O12 Pu3 Rb2 V1 (C2/m) by r²SCAN+U => net magnetic moment 0.39 μB/atom
Ga1 Ir6 Ti5 (Immm) by r2SCAN meta-GGA => net magnetic moment 0.00 μB/atom
amorphous Hf55La25Ta20 oxide by r²SCAN+rVV10 (remark: a learned potential made the glass) => density 8.370 g/cm³, Young's modulus 120.529 GPa, mean coordination of the cations 6.578, mean bond length 2.206 Å, formation energy -3.613 eV/atom
Fe1 Mn3 Ta2 (Cmcm) by PBEsol+DMFT at 600 K with a fixed double counting, paramagnetic => paramagnet's gap by DMFT 0.0 eV, mass enhancement by DMFT 1.75, electronic heat capacity coefficient γ by DMFT, per formula unit 49.2 mJ/(mol K²), largest instantaneous local moment along one axis by DMFT 2.20 μB, paramagnet's largest lasting local moment along one axis by DMFT 0.83 μB
Ag1 Ce2 N1 P2 (C2/m) by r2SCAN meta-GGA => states at the Fermi level per eV per atom of its element (Ce 5d) 0.084, states at the Fermi level per eV per atom of its element (Ce 4f) 2.67, states at the Fermi level per eV per atom of its element (Ag 4d) 0.022, states at the Fermi level per eV per atom of its element (P 3p) 0.051, states at the Fermi level per eV per atom of its element (N 2p) 0.020
PbPdPaSe3 (P21/m) by HSE06 hybrid DFT => theoretical band gap 1.48 eV
Ca1 Pb1 Zn1, slab model of the (10-10) surface, about 12 Å thick, with Ga for the outermost Zn by DFT (PBEsol) => mean distance to the nearest neighbour 2.933 Å, height between the outermost atoms 11.22 Å, distance from a replaced site to the nearest atom of the rest of the film 2.906 Å
orthorhombic inverse perovskite Sr₃SiO, oxygen on the silicon site (O_Si) by HSE06 hybrid DFT (remark: further charges may be stable) => transition level above valence band (+1/0) 0.33 eV, transition level below conduction band (+1/0) 0.37 eV